Computed values

## tetragonal Sc2CoAg [P4/mmm]
r2SCAN results
cell volume per atom: 17.8 Å3/atom

## cubic LiMgRhH6 [F-43m]
r2SCAN results
formation energy: -0.41 eV atom⁻¹

## Gd3Si2S8Br [C2/c]
r2SCAN results
K/μ: 3.01
P-wave velocity VP: 4.19 km/s
shear wave velocity: 2.01 km/s
average elastic wave velocity vm: 2.26 km/s
Debye temperature: 239 K
minimum lattice thermal conductivity κ_min: 0.57 W m⁻¹ K⁻¹

## monoclinic Cu2CdSnSeS3 [Cm]
r2SCANh results
calculated smallest valence-to-conduction band separation at the same k-point: 0.90 eV
crystal density: 5.04 g/cc
signed distance to the hull of all other phases (positive above): 3 meV atom⁻¹

## orthorhombic CsNaZrTe3 [Cmcm]
r2SCAN+rVV10 results
electric field gradient (EFG) Vzz at cesium nuclei: 6.19 ×10²¹ V/m²
ηQ(Cs): 0.44
magnitude of the Cs quadrupole coupling constant: 0.513 MHz
Cs NQR frequency ν_NQR (highest line): 0.108 MHz
electric field gradient (EFG) Vzz at sodium nuclei: 0.22 ×10²¹ V/m²
ηQ(Na): 0.02

## monoclinic La4CoO8 [C2/c]
r2SCAN+U results
shear elastic modulus: 64.5 GPa
Young's modulus: 163 GPa
Poisson's coefficient ν: 0.26
crystal density: 6.79 g/cc
bulk modulus (K): 113 GPa
universal elastic anisotropy index: 0.19

## monoclinic Sr2ZnSnN [P2_1/m]
r2SCAN+rVV10 results
electric field gradient (EFG) Vzz at nitrogen nuclei: 2.06 ×10²¹ V/m²
ηQ(N): 0.26
magnitude of the N quadrupole coupling constant: 1.02 MHz
N NQR frequency ν_NQR (highest line): 0.829 MHz

## tetragonal YPtZnGe2 [I-4m2]
r2SCAN results
plasma energy: 4.35 eV
rms Fermi velocity ⟨v_F²⟩^(1/2): 7.99 ×10⁵ m/s
ρ·λ: 21.7 ×10⁻¹⁶ Ω m²
lowest free-carrier plasma energy: 3.76 eV
ωp,max: 4.61 eV
resistivity × MFP along the best axis: 20.3 ×10⁻¹⁶ Ω m²